At the hybrid DFT (HSE06) level, a Si substitutional on Zr next to a Si substitutional on Zr (Si_Zr–Si_Zr) in baddeleyite (zirconia) (remark: some electrons of Si_Zr–Si_Zr(-2) may be the host's own; a level of Si_Zr–Si_Zr may be missing; shallow levels aren't counted) shows a lowest charge at which the defect is stable of -2 e.
According to DFT (r2SCAN), antimony trioxide (P4_2/nmc, no. 137) has a volumetric mass density of 5.78 g/cm^3 and an atomisation energy per atom of 4.07 eV/atom. As measured, Sb2O3 (phase not stated) has a density of 5.67 g/cm³ (powder, white pigment, printed as relative density) and a cohesive energy of 4.14 eV per atom (heats of formation).
At the r²SCAN with HSE06 band edges level, the H interstitial (H_i) in strontium peroxide (C2/c, no. 15) (chemical potentials set by the host's decomposition products) shows a formation energy for EF in the middle of the band gap of 0.27 eV.
According to GW (G0W0 from r²SCAN), SrAl2Se4 (Cccm, no. 66) has a computed energy gap of 4.79 eV.
According to r²SCAN50, AlGa4N3O3 (Pmm2) has a computed energy gap of 7.17 eV.
At the DFT (r2SCAN) level, NaTcRhP2 (I-4m2, no. 119) shows a Tc 4d electron count per atom (filled states) of 6.4, a DOS-weighted average of E − EF over occupied Tc 4d states of -2.69 eV, a Rh 4d electron count per atom (filled states) of 8.3, a DOS-weighted average of E − EF over occupied Rh 4d states of -3.46 eV, a P 3p electron count per atom (filled states) of 3.5 and a DOS-weighted average of E − EF over occupied P 3p states of -4.93 eV.
At the MS1 level, RaSnCl6 (R-3) shows a cell volume per atom of 28.5 Å^3/atom.
According to r²SCAN+rVV10, Ba5Ga4Se10 (Fmm2, no. 42) has a band gap pressure coefficient of -5.1 meV/GPa, a computed band-gap deformation potential dE_g/d ln V of 0.19 eV, a computed logarithmic volume derivative of the minimum direct bandgap of 0.15 eV and a bulk modulus of 37.0 GPa.
At the r²SCAN+SOC level, electrons in Ca2BiO2(AsO4) (Cmc21) shows a thermoelectric power (TEP) at 300 K with doping of 1e+18 per cubic centimetre of -572 uV/K, a thermoelectric power (TEP) at 300 K with doping of 1e+19 per cubic centimetre of -375 uV/K, a thermoelectric power (TEP) at 300 K with doping of 1e+20 per cubic centimetre of -190 uV/K and a thermoelectric power (TEP) at 300 K with doping of 1e+21 per cubic centimetre of -40 uV/K.
At the DFT (r2SCAN) level, Ni4PtCu (Cmmm, no. 65) shows a saturation magnetic polarisation Js of 0.53 T and a spin polarisation at the Fermi level of -75 %.
According to DFT (r2SCAN), La3TcO7 (Cmcm) has an avg. spin mag. moment per Tc (own + induced) of 1.85 μ_B.
At the diffusion Monte Carlo on cohesion (with LDA's fixed nodes) level, NaAlPH (P3m1, no. 156) shows a diffusion Monte Carlo cohesive energy of 3.16 eV/atom.
According to HSE06+SOC, the GaN/AlxGa1−xN (x = 0.5) heterojunction, pseudomorphic on Al0.1875Ga0.8125N(0001) (remark: this method failed a lab check: barrier for holes) has a valence band step from Al0.5Ga0.5N to GaN of 0.381 eV.
At the DFT (r2SCAN) level, NiIrGe (Pnma, no. 62) shows a nickel 3d density of states at the Fermi energy per eV per nickel atom of 0.88, an iridium 5d density of states at the Fermi energy per eV per iridium atom of 0.62, a germanium 4s density of states at the Fermi energy per eV per germanium atom of 0.031 and a germanium 4p density of states at the Fermi energy per eV per germanium atom of 0.19.
According to r²SCAN+rVV10, Mg2Al2Se4S (P-3m1, no. 164) (T/K = 300) has a cutoff frequency for 50% of the phonon heat transport of 68 cm⁻¹ and a cutoff frequency for 90% of the phonon heat transport of 127 cm⁻¹.
At the hybrid DFT (HSE06) level, ErNi2ScO5 (P-1) shows a formation energy from the elements of -2.71 eV/atom.
According to DFT (r2SCAN), Cs3NaBe2F8 (P-3m1, no. 164) has a CBM effective mass of 0.50 mₑ.
According to DFT (r2SCAN), BaPt6B2 (P6/mmm) has an absorption cross section per particle volume (C_abs/V) for a small sphere immersed in water, 400 to 700 nm of 17 μm²/μm³ and an absorption cross section per particle volume (C_abs/V) for a small sphere immersed in water, 700 to 1350 nm of 6.9 μm²/μm³.
According to DFT (r2SCAN), TiNiB3 (Cmcm, no. 63) has a ħω_p of 3.35 eV, a √⟨v_F²⟩ of 3.40 ×10⁵ m/s, a resistivity–mean free path product (ρλ) of 16.2 ×10⁻¹⁶ Ω m², a minimum plasma energy ħω_p of 3.19 eV, a max. plasma freq. of 3.46 eV and a resistivity scaling figure of merit ρλ for the best axis of 15.3 ×10⁻¹⁶ Ω m².
According to r²SCAN+SOC, AgCuZrTe3 (C2/m, no. 12) (remark: The undoped crystal's own electrons and holes change the coefficient by 10 μV/K or more up to 10¹⁸ per cm³ at 300 K, up to 10¹⁹ at 600 K and up to 10²⁰ at 900 K, and the second set's often at heavier doping and lower temperature too. Those values hang on the gap, and on giving electrons and holes the same relaxation time. r2SCAN usually makes a gap too narrow. HSE06 gives these bands a gap of 0.54 eV) has an undoped conductivity σ divided by scattering time τ at 300 K of 0.015 ×10¹⁸ per Ω m s, an undoped conductivity σ divided by scattering time τ at 600 K of 0.50 ×10¹⁸ per Ω m s and an undoped conductivity σ divided by scattering time τ at 900 K of 1.9 ×10¹⁸ per Ω m s.
At the DFT (r2SCAN) level, Bi3Mg2Nb3O14 (R-3m, no. 166) shows a formation energy from the elements of -2.36 eV/atom.
At the DFT (PBEsol) level, CaLaSi2 (Cmcm, no. 63) (remark: without LO-TO splitting) shows a highest-frequency Γ mode without LO–TO splitting of 363 cm⁻¹.
At the DFT-LDA level, Ba4Mg3Cd (Im-3m) (remark: doubtful: it includes the strain energy of another functional's geometry) shows a formation energy from the elements of -0.13 eV/atom.
At the r²SCAN+rVV10 level, amorphous Si40Al31Hf29 oxide (remark: a learned potential made the glass) shows a harmonic specific heat at 100 K of 0.169 J/(g K), a harmonic specific heat at 150 K of 0.265 J/(g K), a harmonic specific heat at 200 K of 0.344 J/(g K), a harmonic specific heat at 250 K of 0.409 J/(g K), a harmonic specific heat at 300 K of 0.461 J/(g K) and a harmonic specific heat at 400 K of 0.536 J/(g K).